First-principles data

Au3Si in Pm-3m / rev-vdW-DF2 / volume of the conventional unit cell (4 atoms) 68.97 Å³
Bi2Mg2Sr in I4/mmm / DFT (PBEsol) / volume of the conventional unit cell (10 atoms) 302.4 Å³ / volume per atom 30.24 Å³
B6HfV2 in P6/mmm / DFT (r2SCAN) / volume of the conventional unit cell 76.91 Å³ / number of atoms in the cell 9
S2Sb2Se in P3m1 / DFT (r2SCAN) / volume of the conventional unit cell (5 atoms) 132.8 Å³
Ga4Pd3RhSr2 in P-4m2 / DFT (r2SCAN) / volume of the conventional unit cell 195.8 Å³ / number of atoms in the cell 10 / volume per atom 19.58 Å³
Al2Au8Zn in P-1 / DFT (r2SCAN) / volume of the conventional unit cell 188.3 Å³ / number of formula units Z 1
IIn4La4Te in P-6m2 / r²SCAN+rVV10 / volume of the conventional unit cell (Z = 1) 320.1 Å³
InLaRh2Sb in I4mm / DFT (PBEsol) / volume of the conventional unit cell (Z = 2) 215.1 Å³ / volume per atom 21.51 Å³
Co2GaY2 in Immm / DFT (PBEsol) / volume of the conventional unit cell 175.7 Å³ / number of atoms in the cell 10
MgO2Zn in P3m1 / PBE+D3(BJ) / volume of the conventional unit cell 47.90 Å³ / number of formula units Z 1
Ba4MnNO4 in P4/nmm / DFT (r2SCAN) / volume of the conventional unit cell (Z = 2) 374.2 Å³ / volume per atom 18.71 Å³
InAsSe3 in R-3 / r²SCAN+rVV10 / volume of the conventional unit cell (hexagonal axes) 782.7 Å³ / number of atoms in the cell 30
CaLaSr2Te4 in P2/m / DFT (r2SCAN) / volume of the conventional unit cell 282.2 Å³ / number of formula units Z 1
MgSiZn in P-62m / revTPSS / volume of the conventional unit cell 144.6 Å³ / number of atoms in the cell 9 / volume per atom 16.07 Å³
Hf4IrNi3 in R-3m / MACE-MPA-0 (machine-learned potential) / volume of the conventional unit cell (hexagonal axes, Z = 3) 398.7 Å³ / volume per atom 16.61 Å³
HfIn5Pt4 in C2/m / HSEsol / volume of the conventional unit cell (Z = 2) 393.0 Å³ / volume per atom 19.65 Å³
AlCu3Ga4O12 in Cm / DFT (r2SCAN) / volume of the conventional unit cell 408.4 Å³ / number of formula units Z 2
AgCuHgSe4Si in I-4 / hybrid DFT (HSE06) / volume of the conventional unit cell (Z = 2) 388.8 Å³
Al4NbNi2Ta in Cm / PET-OMat-S (machine-learned potential) / volume of the conventional unit cell 236.5 Å³ / number of atoms in the cell 16
CaMnSb2 in P4/nmm / DFT (PBEsol) (remark: not the ground state) / volume of the conventional unit cell (Z = 2) 188.3 Å³
K6O2BrCl in Cmmm / r²SCAN+rVV10 / volume of the conventional unit cell 534.0 Å³ / number of formula units Z 2
Al13Hf3Mg2Sc2 in P4mm / DFT (r2SCAN) / volume of the conventional unit cell 348.4 Å³ / number of atoms in the cell 20 / volume per atom 17.42 Å³
Ta2NbW5 in Fmm2 / PET-OMAD-S (machine-learned potential) / volume of the conventional unit cell 522.0 Å³ / number of atoms in the cell 32
LaSc4O6 in Cmcm / DFT (r2SCAN) / volume of the conventional unit cell 530.2 Å³ / number of atoms in the cell 44
AsP2Sr4 in I-42d / r²SCAN+rVV10 / volume of the conventional unit cell (28 atoms) 799.4 Å³
F6MgYb2 in Cmce / DFT (r2SCAN) / volume of the conventional unit cell (Z = 4) 457.9 Å³
CZn23Zr6 in Fm-3m / DFT (r2SCAN) / volume of the conventional unit cell 1796 Å³ / number of atoms in the cell 120 / volume per atom 14.97 Å³
O8PbSc4Sr in P-31m / MACE-MPA-0 (machine-learned potential) / volume of the conventional unit cell 238.6 Å³ / number of atoms in the cell 14
As2HgK4 in R-3m / DFT (PBE) / volume of the conventional unit cell (hexagonal axes, Z = 3) 826.0 Å³
HfNb2O8Zr in P-4m2 / DFT (PBE) / volume of the conventional unit cell (12 atoms) 132.7 Å³
Bi6CsHf15N12 in P-31m / DFT (r2SCAN) / volume of the conventional unit cell 610.3 Å³ / number of atoms in the cell 34
CGe4Si7 in P3m1 / PET-MAD-S 1.6 (machine-learned potential) / volume of the conventional unit cell 231.5 Å³ / number of atoms in the cell 12